DFT results

PBEsol+DMFT gives the monoclinic platinum nickel germanide PtNiGe2 (010) surface (space group P21/m, no. 11) (5.4 Å film) a γ of 6.160 mJ/(mol K²).

PBEsol+DMFT predicts that YCo2In (space group Pmma) has a γ of 35.852 mJ/(mol K²).

PBEsol+DMFT predicts that VFeCoZn (space group F-43m) has a γ of 2.412 mJ/(mol K²).

PBEsol+DMFT predicts that cubic intermetallic WIrNi4 (space group F-43m, no. 216) has a γ of 25.224 mJ/(mol K²).

PBEsol+DMFT gives orthorhombic intermetallic Nb3Co3Pt2 (space group Pmm2, no. 25) a γ of 74.936 mJ/(mol K²).

PBEsol+DMFT predicts that tetragonal intermetallic ZrTaFe2 (space group P4/mmm, no. 123) has a γ of 25.936 mJ/(mol K²).

PBEsol+DMFT predicts that tetragonal titanium niobium telluride TiNbTe (space group P4/nmm, no. 129) has a γ of 7.089 mJ/(mol K²).

PBEsol+DMFT gives orthorhombic intermetallic RuRhCo6 (space group Pmm2, no. 25) a γ of 96.00 mJ/(mol K²).